Simulation summary

Formula, Symmetry, System, Method, Film's refractive index n at 248 nm, Film's extinction coefficient k at 248 nm
Nb2Bi3LaSrO11Te, "P21, no. 4", "gap: HSE06, wavelength: 248, period: 100, width: 30, height: 150", "r2SCAN with the gap of HSE06, with independent particles", 2.68, 1.64